DFT results

tetragonal Pd3MgCa2Ge4 (P-4m2, #115) by r2SCAN meta-GGA => unscreened plasma energy of free electrons 5.20 eV, least unscreened plasma energy over polarisations 4.26 eV, lowest plasmon 13.64 eV, plasmonic quality −ε1/ε2 at 633 nm 1.3, sunlight absorbed by an opaque piece 33 %, daylight through a 10 nm film 49 %
cubic AgMgY2 (Fm-3m, #225) by r2SCAN meta-GGA => unscreened plasma energy of free electrons 3.85 eV, lowest plasmon 10.87 eV, plasmonic quality −ε1/ε2 at 633 nm 0.18, sunlight absorbed by an opaque piece 45 %, daylight through a 10 nm film 39 %, mean interband ε2 from 800 to 2500 nm 23
PtHg (P4/mmm) by r2SCAN meta-GGA => unscreened plasma energy of free electrons 6.98 eV, least unscreened plasma energy over polarisations 6.19 eV, lowest plasmon 19.88 eV, plasmonic quality −ε1/ε2 at 633 nm 0.20, sunlight absorbed by an opaque piece 38 %, daylight through a 10 nm film 31 %
tetragonal Bi2Sc2La2P (I4/mmm, #139) by r2SCAN+rVV10 => unscreened plasma energy of free electrons 2.85 eV, least unscreened plasma energy over polarisations 2.47 eV, lowest plasmon 13.49 eV, sunlight absorbed by an opaque piece 57 %, daylight through a 10 nm film 38 %, width of hyperbolic range 0.00 eV
monoclinic Ga2Ni4Y3 (C2/m, #12) by r2SCAN meta-GGA => unscreened plasma energy of free electrons 3.54 eV, least unscreened plasma energy over polarisations 2.65 eV, lowest plasmon 13.87 eV, plasmonic quality −ε1/ε2 at 633 nm 0.17, sunlight absorbed by an opaque piece 39 %, daylight through a 10 nm film 28 %
LaMgIn2 (Fm-3m) by r2SCAN meta-GGA => unscreened plasma energy of free electrons 5.67 eV, lowest plasmon 11.49 eV, plasmonic quality −ε1/ε2 at 633 nm 0.60, sunlight absorbed by an opaque piece 31 %, daylight through a 10 nm film 26 %, mean interband ε2 from 800 to 2500 nm 36
tetragonal Cu3Ti2 (P4/nmm, #129) by r2SCAN meta-GGA => unscreened plasma energy of free electrons 3.03 eV, least unscreened plasma energy over polarisations 1.68 eV, lowest plasmon 14.60 eV, sunlight absorbed by an opaque piece 46 %, daylight through a 10 nm film 21 %, width of hyperbolic range 0.00 eV
hexagonal NiMoAs2 (P6_3/mmc, #194) by r2SCAN meta-GGA => unscreened plasma energy of free electrons 3.31 eV, lowest plasmon 21.45 eV, sunlight absorbed by an opaque piece 48 %, daylight through a 10 nm film 20 %, width of hyperbolic range 0.00 eV, mean interband ε2 from 800 to 2500 nm 26
orthorhombic CrNaAsO (Pmma, #51) by r2SCAN meta-GGA => unscreened plasma energy of free electrons 2.27 eV, least unscreened plasma energy over polarisations 0.93 eV, lowest plasmon 7.47 eV, sunlight absorbed by an opaque piece 67 %, daylight through a 10 nm film 50 %, width of hyperbolic range 0.10 eV
tetragonal Zn3AuPt2 (P4/mmm, #123) by r2SCAN meta-GGA => unscreened plasma energy of free electrons 7.11 eV, least unscreened plasma energy over polarisations 6.48 eV, plasmonic quality −ε1/ε2 at 633 nm 1.2, sunlight absorbed by an opaque piece 29 %, daylight through a 10 nm film 41 %, width of hyperbolic range 0.00 eV
tetragonal BiIrSr2N (P4/mmm, #123) by r2SCAN+rVV10 => unscreened plasma energy of free electrons 4.99 eV, least unscreened plasma energy over polarisations 2.26 eV, lowest plasmon 8.19 eV, plasmonic quality −ε1/ε2 at 633 nm 0.27, sunlight absorbed by an opaque piece 49 %
orthorhombic SnPt2Y6 (Immm, #71) by r2SCAN meta-GGA => unscreened plasma energy of free electrons 1.53 eV, least unscreened plasma energy over polarisations 1.39 eV, lowest plasmon 12.68 eV, plasmonic quality −ε1/ε2 at 633 nm 0.16, sunlight absorbed by an opaque piece 45 %, daylight through a 10 nm film 32 %
Sc5IrAl4 (P4/mmm) by r2SCAN meta-GGA => unscreened plasma energy of free electrons 3.39 eV, least unscreened plasma energy over polarisations 2.36 eV, lowest plasmon 14.49 eV, sunlight absorbed by an opaque piece 45 %, daylight through a 10 nm film 18 %, width of hyperbolic range 0.00 eV
Sr2Rh3AgBi4 (P-4m2) by r2SCAN+rVV10 => unscreened plasma energy of free electrons 3.97 eV, least unscreened plasma energy over polarisations 2.97 eV, lowest plasmon 13.12 eV, plasmonic quality −ε1/ε2 at 633 nm 0.37, sunlight absorbed by an opaque piece 44 %, daylight through a 10 nm film 48 %
Heusler Zn2MgY by r2SCAN meta-GGA => unscreened plasma energy of free electrons 5.64 eV, lowest plasmon 12.90 eV, plasmonic quality −ε1/ε2 at 633 nm 0.02, sunlight absorbed by an opaque piece 42 %, daylight through a 10 nm film 31 %, mean interband ε2 from 800 to 2500 nm 19
cubic Ti4AgS8 (F-43m, #216) by r2SCAN meta-GGA => unscreened plasma energy of free electrons 1.74 eV, lowest plasmon 19.70 eV, sunlight absorbed by an opaque piece 66 %, daylight through a 10 nm film 45 %, mean interband ε2 from 800 to 2500 nm 7.2
tetragonal ZnCa12Sr3 (P4/mmm, #123) by r2SCAN meta-GGA => unscreened plasma energy of free electrons 2.83 eV, least unscreened plasma energy over polarisations 2.55 eV, lowest plasmon 4.26 eV, width of clear window above plasmon 0.00 eV, plasmonic quality −ε1/ε2 at 633 nm 2.0, sunlight absorbed by an opaque piece 27 %
monoclinic Au2CuSr2 (C2/m, #12) by r2SCAN meta-GGA => unscreened plasma energy of free electrons 3.45 eV, least unscreened plasma energy over polarisations 2.96 eV, lowest plasmon 8.04 eV, plasmonic quality −ε1/ε2 at 633 nm 0.57, sunlight absorbed by an opaque piece 42 %, daylight through a 10 nm film 43 %
Nb3Mn2Ru (P4/mmm) by r2SCAN meta-GGA => unscreened plasma energy of free electrons 4.39 eV, least unscreened plasma energy over polarisations 3.79 eV, lowest plasmon 10.78 eV, sunlight absorbed by an opaque piece 40 %, daylight through a 10 nm film 10 %, width of hyperbolic range 0.00 eV
Y4Ni3Ag (Pmm2) by r2SCAN meta-GGA => unscreened plasma energy of free electrons 3.95 eV, least unscreened plasma energy over polarisations 2.55 eV, lowest plasmon 12.25 eV, plasmonic quality −ε1/ε2 at 633 nm 0.15, sunlight absorbed by an opaque piece 39 %, daylight through a 10 nm film 27 %
rhombohedral AuIr2Si4 (R-3m, #166) by r2SCAN meta-GGA => unscreened plasma energy of free electrons 6.16 eV, least unscreened plasma energy over polarisations 3.97 eV, lowest plasmon 19.75 eV, plasmonic quality −ε1/ε2 at 633 nm 0.25, sunlight absorbed by an opaque piece 41 %, daylight through a 10 nm film 38 %
tetragonal AuPd4Sr2Ge3 (P-4m2, #115) by r2SCAN meta-GGA => unscreened plasma energy of free electrons 4.82 eV, least unscreened plasma energy over polarisations 3.42 eV, lowest plasmon 12.52 eV, plasmonic quality −ε1/ε2 at 633 nm 0.85, sunlight absorbed by an opaque piece 35 %, daylight through a 10 nm film 42 %
orthorhombic Zn2Mg4La (Cmmm, #65) by r2SCAN meta-GGA => unscreened plasma energy of free electrons 4.97 eV, least unscreened plasma energy over polarisations 4.30 eV, lowest plasmon 11.50 eV, plasmonic quality −ε1/ε2 at 633 nm 0.58, sunlight absorbed by an opaque piece 30 %, daylight through a 10 nm film 23 %
orthorhombic ordered Sr0.5Ca0.5Zn (Pmc2_1, #26) by r2SCAN meta-GGA => unscreened plasma energy of free electrons 3.79 eV, least unscreened plasma energy over polarisations 2.56 eV, lowest plasmon 9.97 eV, plasmonic quality −ε1/ε2 at 633 nm 1.3, sunlight absorbed by an opaque piece 29 %, daylight through a 10 nm film 49 %